| compound | space group | method | remark | result |
|---|---|---|---|---|
| rutile iron difluoride | #136 | revPBE | in its own antiferromagnetic order | magnetic moment per formula unit 0.00 μB |
| Be8SnGe7As4P12 | P1 | r2SCANh | - | total magnetic moment per formula unit 0.00 μB |
| monoclinic KYBeF₆ | #11 | r2SCAN | - | magnetic moment 0.00 μB per formula unit |
| tetragonal UFeAs₂ | #129 | PBEsol | doubtful | total spin moment per formula unit 0.37 μB |
| rhombohedral LaY₂B₆ | #166 | r2SCAN | - | total magnetic moment 0.00 μB/formula unit |
| orthorhombic MnFePtNi | #47 | r2SCAN | another spin order may be lower | magnetic moment 8.29 μB/formula unit |
| NaZn2ReN4 | P-1 | r2SCAN | - | total spin moment per formula unit 0.00 μB |
| tetragonal Li₃Zn₄TaSe₈ | #81 | r2SCAN | - | total magnetic moment per formula unit 0.00 μB |
| Ni12CdAl3 | P4/mmm | PBE | another spin order may be lower | total spin moment 3.20 μB/formula unit |
| V3Fe8Al | P3m1 | PBE | - | net moment 7.93 μB per formula unit |
| orthorhombic Ca₃CrN₃ | #63 | r2SCAN+rVV10 | other calculations of this phase find no net moment | net magnetic moment per formula unit 1.00 μB |
| tetragonal V₃WFe₂ | #123 | r2SCAN | - | magnetic moment 1.58 μB/formula unit |